Formula & Space group & Theory & Remark & Bulk modulus [GPa] & measured \\
\hline
C9H7FO2S & P-1 & r2SCAN+rVV10 & - & 13 & - \\
ScZrGa$_{4}$ & #216 & MACE-MPA-0 (machine-learned potential) & - & 131 & - \\
Zr$_{2}$Ni$_{2}$Sb & #127 & DFT-r2SCAN & - & 146 & - \\
Pb4Zn2N2AsP & Pm & MACE-MPA-0+D3(BJ) (machine-learned potential) & doubtful: it relaxed to a cell whose proportions differ from the given one's by over 8% & 29 & - \\
Ce2Ni2In & P4/mbm & DFT-r2SCAN & - & 90 & - \\
La$_{8}$P$_{4}$S$_{3}$ & #12 & r2SCAN+rVV10 & - & 73 & - \\
Mn$_{2}$Al$_{5}$ & #194 & DFT-r2SCAN & - & 103 & - \\
HfZrGa2 & I-4m2 & DFT-r2SCAN & - & 128 & - \\
BiNi$_{2}$InO$_{6}$ & #146 & r2SCAN+U & - & 165 & - \\
Fe$_{4}$Ir$_{2}$GaGe & #115 & DFT-r2SCAN & - & 201 & - \\
rubidium fluoride (RbF) & #221 & DFT-r2SCAN & - & 37 & RbF (rocksalt, Fm-3m): bulk modulus 26.68 GPa (298 K, isothermal, from compiled elastic constants) \\
Mo4N3 & C2/m & DFT-PBEsol & - & 346 & - \\